Simulation summary

crystal  symmetry  case  functional  remark  result
La8SnGe5  I-4  -  DFT-r2SCAN  -  states at Fermi level with spin-orbit coupling 0.01 per eV per atom
BaRh2F12  P-1  -  DFT-HSE06  -  computed layer band gap 2.10 eV
cubic Ca8N4S  F-43m, No. 216  -  DFT-HSE06  -  computed least direct gap 1.32 eV; computed band gap with spin-orbit coupling 1.32 eV
cubic Fr2NaRuF6  Fm-3m, No. 225  -  DFT-r2SCAN  -  volume 17.6 Å³/atom
Nb3Au/diamond(111) Schottky junction  -  -  r2SCAN with HSE06 band edges  this method failed its lab check  electron barrier 4.00 eV; hole barrier 1.29 eV
La2Y3Rh2  C2/m  -  DFT-r2SCAN  -  elastic constant (C46) -1.2 GPa
tetragonal AgMn2InTe4  I-42m, No. 121  -  r2SCAN+rVV10 shifted to the HSE06 gap  -  refractive index at long wavelengths 2.76; electronic permittivity 7.60; refractive index at 589 nm 3.31; birefringence at long wavelengths 0.011; birefringence at 589 nm 0.024; onset of direct absorption at 1 per μm 2.16 eV
orthorhombic NiPt2  Cmcm, No. 63  -  DFT-r2SCAN  -  magnetisation 0.42 T; spin polarisation at Fermi level -48 %
orthorhombic Sr2ZnF6  Cmce, No. 64  -  r2SCAN shifted to the HSE06 gap  -  refractive index at long wavelengths 1.49; electronic permittivity 2.22; refractive index at 589 nm 1.50; birefringence at long wavelengths 0.018; birefringence at 589 nm 0.018; Abbe number 100
monoclinic MgHgO2  C2/c, No. 15  -  DFT-r2SCAN  -  highest phonon frequency 708 cm-1; highest longitudinal phonon frequency at gamma 699 cm-1; mean phonon frequency 307 cm-1; Debye temperature of the mean phonon frequency 590 K; widest phonon gap 76 cm-1; zero point energy 57.2 meV/atom
cubic indium(III) nitride  F-43m, No. 216  oxygen on the nitrogen site (ON), in equilibrium with the host's decomposition products  r2SCAN with HSE06 band edges  further charges may be stable; Its formation energy is below zero at every Fermi level, so either the crystal takes up this defect in bulk, or a competing phase that would limit it isn't listed  formation energy with Fermi level at valence band top (charge +1) -1.28 eV; formation energy with Fermi level at valence band top (charge 0) -0.82 eV
hexagonal V4AuZnC2  P-6m2, No. 187  -  DFT-r2SCAN  -  bulk modulus 187 GPa